Computed values

- Ni3AuInBi (space group P3m1): r2SCAN+rVV10 unit cell volume (Z = 1) 92.03 Å³
- orthorhombic V5Cu (space group Cmmm): PET-OMat-S (machine-learned potential) unit cell volume 158.6 Å³, number of atoms in the cell 12
- tetragonal Be2MgHgSe4 (space group I-4): GGA-PBEsol volume of the conventional unit cell (16 atoms) 342.3 Å³, volume per atom 21.40 Å³
- anatase-type ZrO2: GGA-PBE unit cell volume 175.1 Å³, number of formula units Z 4
- tetragonal Cs2CaH4 (space group I4/mmm): r²SCAN unit cell volume (14 atoms) 327.2 Å³
- monoclinic Ag3Co3SeS5 (space group Cm): GGA-PBEsol cell volume V 407.6 Å³, number of atoms in the cell 24, volume per atom 16.98 Å³
- tetragonal SnPtO4 (space group I41md): GGA-PBEsol cell volume 275.3 Å³, number of atoms in the cell 24
- monoclinic SrAgO2 (space group C2/m): r²SCAN unit cell volume (Z = 2) 124.0 Å³, volume per atom 15.50 Å³
- orthorhombic RbLiTa2O6 (space group Amm2): GGA-PBE volume of the unit cell 262.3 Å³, number of atoms in the cell 20, volume per atom 13.11 Å³
- YRhB2O6 (space group C2/c): r²SCAN unit cell volume (Z = 4) 367.6 Å³
- Ni2Co2PtAl5 (space group C2/m): PET-OMat-S (machine-learned potential) conventional cell volume 249.7 Å³, number of atoms in the cell 20
- tetragonal PtAg5 (space group P4/mmm): r²SCAN conventional cell volume (6 atoms) 101.0 Å³
- Ba2FeZr3F20 (space group P1): r²SCAN unit cell volume (26 atoms) 420.4 Å³
- trigonal CaHfTeO6 (space group P-31c): r²SCAN volume of the unit cell (Z = 2) 244.3 Å³
- cubic TaRuCoGa (space group F-43m): SevenNet-0 (machine-learned potential) unit cell volume 227.2 Å³, number of atoms in the cell 16
- triclinic Y2Hf4O11 (space group P1): GGA-PBE unit cell volume (Z = 1) 210.5 Å³